DFT results

Task: estimate the r2SCAN+rVV10 result for TlBaTeBr (R-3m).
Answer: energy above hull 70 meV/atom, cohesive energy 3.69 eV/atom, density 5.73 g/cm³ and formation energy with spin-orbit coupling -1.516 eV/atom

Task: estimate the PET-OMAD-S+D3(BJ) (machine-learned potential) result for HfSnPt2S8 (C2/m) (C2/m configuration, 67% heteroatomic pairs).
Answer: volume 19.6 Å³/atom

Q: What does r2SCAN+U give for Cu6MnO8 (Fm-3m)?
A: The nearest neighbours (Cu–O) is 1.89 Å and the nearest neighbours (Mn–O) is 2.21 Å.

Task: estimate the DFT (r2SCAN) result for MgZn7 (Fm-3m).
Answer: elastic constant (C11) 112 GPa, elastic constant (C12) 57.4 GPa and elastic constant (C44) 9.5 GPa

Q: What does DFT (r2SCAN) give for Zr2FeIr9 (P4/mmm)?
A: The bulk modulus is 295 GPa.

Q: What does hybrid DFT (HSE06) give for BiIr2O6 (P-31m)?
A: The sizes of the largest moments within atomic spheres (Ir) is 0.61 μB and the sizes of the largest moments within atomic spheres (O) is 0.16 μB.

Task: estimate the r2SCAN with HSE06 band edges result for a F_O center in NaNO (P21/c) (Wyckoff 4e, x = 0.03, y = 0.15, z = 0.86, equilibrated with the competing phases the compound would decompose into).
Answer: formation energy with Fermi level at valence band top (charge +1) 0.44 eV, formation energy with Fermi level at valence band top (charge 0) 1.78 eV and formation energy with Fermi level at valence band top (charge -1) 4.28 eV

Q: What does DFT (r2SCAN) give for Y3CoSn3 (C2/m)?
A: The field gradient Vzz (Co) is -1.63 ×10²¹ V/m², the field gradient's asymmetry (Co) is 0.96, the quadrupole coupling size (Co) is 16.6 MHz and the highest NQR line (Co) is 3.21 MHz.

Q: What does DFT (PBEsol) give for Y2AsSe (Pmmn) (on the lattice of La2AsSe)?
A: The density of states within about 0.2 eV of the Fermi level is 0.360 states/eV per atom.

Q: What does hybrid DFT (HSE06) give for Mg2CdZnSe4 (Cm) (remark: without LO-TO splitting)?
A: The top optical phonon is 303 cm-1.

Q: What does r2SCAN+U give for Ba2ZrVO6 (I4/mmm)?
A: The rms displacement along one axis at 0 K (Ba) is 0.034 Å, the rms displacement along one axis at 0 K (Zr) is 0.032 Å, the rms displacement along one axis at 0 K (V) is 0.037 Å and the rms displacement along one axis at 0 K (O) is 0.058 Å.

Q: What does DFT (r2SCAN) give for Sr2GdSbO6 (P21/c)?
A: The mean electron mass is 0.48 m_e.

Task: estimate the DFT (r2SCAN) result for MgRuIn2 (Cmcm).
Answer: interband ε2 (0.5 eV) 76, interband ε2 (0.75 eV) 50, interband ε2 (1 eV) 39, interband ε2 (1.25 eV) 30, interband ε2 (1.5 eV) 22 and interband ε2 (2 eV) 15

Q: What does r2SCAN+U+rVV10 give for AgMnBr3 (C2/m)?
A: The electron density of states mass is 0.34 m_e, the effective density of conduction states at 300 K is 5e+18 per cm³, the distance to the next conduction band of its spin is 0.53 eV, the hole mass is 1.7 m_e, the hole density of states mass is 2.5 m_e and the effective density of valence states at 300 K is 9.9e+19 per cm³.

Task: estimate the DFT (r2SCAN) result for V5Fe4Ru (P4/mmm).
Answer: interband ε2 (3 eV) 26 and interband ε2 (5 eV) 9.7

Task: estimate the DFT (r2SCAN) result for the (001) face of PdPtAgZn (P4mm) (terminated by Ag over Pd and, on the other side, terminated by Pt over Zn).
Answer: mean surface energy 1.41 J/m² and mean tensile surface stress averaged over directions 1.7 N/m